Q: What does r²SCAN give for amorphous Ta80Ni20 (remark: a learned potential made the glass; some cells are partly ordered)?
A: The harmonic heat capacity at 500 K is 0.157 J g⁻¹ K⁻¹ and the harmonic heat capacity at 600 K is 0.158 J g⁻¹ K⁻¹.

Q: What does r2SCAN+rVV10 give for 40GeO2·40ZrO2·20HfO2 glass (remark: a learned potential made the glass)?
A: The harmonic heat capacity at 100 K is 0.168 J g⁻¹ K⁻¹, the harmonic heat capacity at 150 K is 0.255 J g⁻¹ K⁻¹, the harmonic heat capacity at 200 K is 0.323 J g⁻¹ K⁻¹, the harmonic heat capacity at 250 K is 0.374 J g⁻¹ K⁻¹, the harmonic heat capacity at 300 K is 0.413 J g⁻¹ K⁻¹ and the harmonic heat capacity at 400 K is 0.464 J g⁻¹ K⁻¹.

Q: What does r2SCAN+rVV10 give for Ge33Te49S18 glass (remark: a learned potential made the glass)?
A: The harmonic heat capacity at 100 K is 0.192 J g⁻¹ K⁻¹, the harmonic heat capacity at 150 K is 0.225 J g⁻¹ K⁻¹, the harmonic heat capacity at 200 K is 0.242 J g⁻¹ K⁻¹, the harmonic heat capacity at 250 K is 0.251 J g⁻¹ K⁻¹, the harmonic heat capacity at 300 K is 0.256 J g⁻¹ K⁻¹ and the harmonic heat capacity at 400 K is 0.262 J g⁻¹ K⁻¹.

Task: estimate the r2SCAN+rVV10 result for Si7Sb18Te70Se5 glass (remark: a learned potential made the glass).
Answer: harmonic heat capacity at 500 K 0.210 J g⁻¹ K⁻¹ and harmonic heat capacity at 600 K 0.211 J g⁻¹ K⁻¹